1. monoclinic MnFe5Sn2Ge2 (Cm): MACE-MPA-0 (machine-learned potential) cell volume 301.5 Å³, number of formula units Z 2
2. tetragonal Sr2ZrRuO6 (I4/m): SevenNet-0 (machine-learned potential) cell volume 269.3 Å³, number of atoms in the cell 20